{"compound": "CaCu5-type Co5La", "space_group": "#191", "method": "DFT-PBEsol", "unit-cell volume (6 atoms) [Å³]": 82.50, "volume per atom [Å³]": 13.75}
{"compound": "C8H16CuF6N4O4", "space_group": "#15", "method": "r2SCAN+rVV10", "unit cell volume [Å³]": 1328, "number of formula units Z": 4}
{"compound": "vacancy-ordered double perovskite Cs2PdBr6", "space_group": "Fm-3m", "method": "r2SCAN+rVV10", "unit cell volume (36 atoms) [Å³]": 1178, "volume per atom [Å³]": 32.73}
{"compound": "NdTa3S6", "space_group": "R32", "method": "DFT-PBE", "conventional cell volume (hexagonal axes) [Å³]": 629.7, "number of atoms in the cell": 30}
{"compound": "HfSn3", "space_group": "Cmmm", "method": "DFT (r2SCAN)", "unit cell volume [Å³]": 422.9, "number of formula units Z": 4}
{"compound": "Sn3TiS7Se", "space_group": "#156", "method": "PET-OMat-S+D3(BJ) (machine-learned potential)", "cell volume (Z = 1) [Å³]": 265.0, "volume per atom [Å³]": 22.08}
{"compound": "Zn2MgS2Se", "space_group": "#44", "method": "PET-OMat-S (machine-learned potential)", "unit cell volume (12 atoms) [Å³]": 267.4}
{"compound": "AgCNO", "space_group": "#58", "method": "DFT (r2SCAN)", "unit-cell volume (Z = 4) [Å³]": 235.4}
{"compound": "CrNi2LiO4", "space_group": "#139", "method": "r2SCAN+U", "volume of the conventional unit cell (16 atoms) [Å³]": 141.4}
{"compound": "Sr2PdSb", "space_group": "Fm-3m", "method": "DFT (r2SCAN)", "cell volume V (16 atoms) [Å³]": 465.4, "volume per atom [Å³]": 29.09}
{"compound": "IrCuS2", "space_group": "#10", "method": "hybrid DFT (HSE06)", "cell volume [Å³]": 135.4, "number of atoms in the cell": 8}
{"compound": "BiScY2O6", "space_group": "#146", "method": "SevenNet-0 (machine-learned potential)", "volume of the conventional unit cell (hexagonal axes) [Å³]": 440.9, "number of atoms in the cell": 30}
{"compound": "PbHfO3", "space_group": "I4/m", "method": "DFT (r2SCAN)", "unit cell volume (40 atoms) [Å³]": 673.9, "volume per atom [Å³]": 16.85}
{"compound": "NpLiCs2Cl6", "space_group": "#225", "method": "r2SCAN+U", "unit-cell volume (Z = 4) [Å³]": 1214, "volume per atom [Å³]": 30.35}
{"compound": "In3CsBr8", "space_group": "#164", "method": "r2SCAN+rVV10", "cell volume (12 atoms) [Å³]": 564.0}
{"compound": "NiTiGe", "space_group": "#62", "method": "DFT-PBEsol", "conventional cell volume (12 atoms) [Å³]": 162.1}
{"compound": "InAg4Au", "space_group": "#65", "method": "PET-OMat-S (machine-learned potential)", "unit cell volume [Å³]": 222.5, "number of formula units Z": 2}
{"compound": "Ba3Si2P4", "space_group": "#15", "method": "r2SCAN+rVV10", "unit cell volume (Z = 4) [Å³]": 957.2}
{"compound": "Sn", "space_group": "#63", "method": "GFN1-xTB (tight binding)", "unit cell volume [Å³]": 892.6, "number of atoms in the cell": 24}
{"compound": "TaRhSb", "space_group": "Pnma", "method": "DFT (r2SCAN)", "cell volume [Å³]": 209.8, "number of formula units Z": 4}
{"compound": "BeSe2", "space_group": "C2/m", "method": "DFT-PBEsol", "unit cell volume [Å³]": 110.9, "number of atoms in the cell": 6}
{"compound": "SiGe", "space_group": "#186", "method": "DFT (r2SCAN)", "unit-cell volume [Å³]": 170.3, "number of formula units Z": 4}
{"compound": "Rb3NaAuICl2", "space_group": "Pm", "method": "vdW-DF-cx", "cell volume [Å³]": 292.6, "number of atoms in the cell": 8, "volume per atom [Å³]": 36.58}
{"compound": "RhNb4", "space_group": "#166", "method": "MACE-MPA-0 (machine-learned potential)", "unit cell volume (hexagonal axes) [Å³]": 258.6, "number of atoms in the cell": 15, "volume per atom [Å³]": 17.24}